## Sn$_{2}$Si$_{3}$Ge$_{5}$ (No. 119)
MACE-MPA-0 (machine-learned potential) results
volume of the unit cell (20 atoms): 487.2 Å³

## SrLa2MnO6 (Cmcm)
DFT-HSE06 results
unit cell volume: 590.0 Å³
number of formula units Z: 4
volume per atom: 14.75 Å³